Simulation summary

When rhombohedral Rh4Ge3Sb6Te3 (space group R3) is calculated with r2SCAN, the net magnetisation is 0.00 μB per formula unit.
We ran HSE06 on SrMn2F6 (space group P-31m) and found that its net magnetisation is 10.00 μB per formula unit.
We ran r2SCAN+rVV10 on tetragonal TlBi2Te (space group P4/mmm) and found that its net magnetisation is 0.00 μB per formula unit.
We ran r2SCAN+rVV10 on rhombohedral ScVMoO7 (space group R3m) and found that its net magnetisation is 0.00 μB per formula unit.
We ran revPBE on MnPtCo2 (space group P4mm) (remark: another spin order may be lower) and found that its net magnetisation is 6.82 μB per formula unit.
When orthorhombic Y2AuSn (space group Amm2) is calculated with r2SCAN, the net magnetisation is 0.00 μB per formula unit.
When tetragonal CrAu4 (space group I4/m) is calculated with PBE (remark: other calculations of this phase find no net moment), the net magnetisation is 3.89 μB per formula unit.
We ran PBE on B31 manganese phosphide and found that its net magnetisation is 1.39 μB per formula unit.
When rhombohedral CsKSn2O3 (space group R32) is calculated with r2SCAN, the net magnetisation is 0.00 μB per formula unit.
We ran r2SCAN on tetragonal Sc4ZrAu5 (space group P4/m) and found that its net magnetisation is 0.00 μB per formula unit.
We ran r2SCAN+rVV10 on tetragonal BaBi2Te4 (space group I-42d) and found that its net magnetisation is 0.00 μB per formula unit.
We ran r2SCAN on Heusler Ni2ZrGa and found that its net magnetisation is 0.00 μB per formula unit.
We ran HSE06+D3 on orthorhombic lithium lead iodide (space group Cmc21) and found that its net magnetisation is 0.00 μB per formula unit.
When cubic MnRu3 (space group Pm-3m) is calculated with r2SCAN, the net magnetisation is 0.71 μB per formula unit.
When trigonal ScNb4C4N (space group P3m1) is calculated with r2SCAN, the net magnetisation is 0.00 μB per formula unit.
When orthorhombic Cs3PaS4 (space group Pnma) is calculated with r2SCAN+rVV10, the net magnetisation is 0.00 μB per formula unit.
We ran WC on Heusler ZrCo2Sn (space group Fm-3m) and found that its net magnetisation is 1.99 μB per formula unit.
We ran r2SCAN on hexagonal Zr2B2S (space group P-6m2) and found that its net magnetisation is 0.00 μB per formula unit.
We ran r2SCAN+rVV10 on tetragonal K2MgSnTe4 (space group I-42m) and found that its net magnetisation is 0.00 μB per formula unit.
We ran PBEsol on Tl2NiZrTe4 (space group I-42m) (remark: another spin order may be lower) and found that its net magnetisation is 1.19 μB per formula unit.
We ran r2SCAN+rVV10 on orthorhombic potassium pentasulfide (space group P212121) and found that its net magnetisation is 0.00 μB per formula unit.
We ran r2SCAN on cubic Li2ScPb (space group Fm-3m) and found that its net magnetisation is 0.00 μB per formula unit.
We ran r2SCAN on tetragonal MnRh12Pt3 (space group P4/mmm) and found that its net magnetisation is 1.22 μB per formula unit.
We ran vdW-DF-cx on Heusler Co2TiGa and found that its net magnetisation is 1.0 μB per formula unit.